DFT results

KNi2Se2 (space group I4/mmm, No. 139) / PET-MAD-S 1.6 (machine-learned potential) / conventional cell volume (Z = 2): 200.4 Å³